Computed values

CaAuBi in P6₃/mmc, #194
functional: hybrid DFT (HSE06)
conventional cell volume: 164.9 Å³
number of formula units Z: 2

Ti₅Al₂C₃ MAX phase
functional: PET-MAD-S 1.6 (machine-learned potential)
conventional cell volume (hexagonal axes, 30 atoms): 396.6 Å³

ordered Hf₀.₅Zr₀.₅O₂ in Pmmn, #59
functional: PET-OMAD-S (machine-learned potential)
conventional cell volume (12 atoms): 131.7 Å³
volume per atom: 10.98 Å³

PbPtI₆ in C2/c, #15
functional: r2SCAN+rVV10
conventional cell volume (Z = 4): 1249 Å³
volume per atom: 39.02 Å³